La2Ag5Zn12 (R-3m, rhombohedral) | r²SCAN | enthalpy of formation -0.23 eV per atom
AlB2N3 (P-4m2, tetragonal), +1.5% biaxial strain parallel to (001), zero out-of-plane strain | r²SCAN | energy relative to the unstrained structure 6.883 meV atom⁻¹ | direction-averaged in-plane stress σip (positive for tension) 10.48 GPa
In2Se3 (R-3c, rhombohedral) | HSE06 | calculated E_gap 0.11 eV; vs experiment: In2Se3 (phase not stated): band gap 1.3 eV (indirect, bulk)
Fe3Co4Ge2 (P-3m1, trigonal) | PET-OMat-S (machine-learned potential) | G_Hill 73.77 GPa | Hill-averaged Young's modulus 193.3 GPa | c11 303.6 GPa | c12 122.9 GPa | c13 91.78 GPa | c33 307.5 GPa